formula & space group & method & result \\
\hline
2H-copper aluminum dioxide & - & PBE & volume of the conventional unit cell 82.86 Å³; number of atoms in the cell 8 \\
Li$_{13}$InNb$_{14}$O$_{28}$ & P$\bar{3}$, no. 147 & r²SCAN & unit-cell volume (56 atoms) 557.2 Å³; volume per atom 9.950 Å³ \\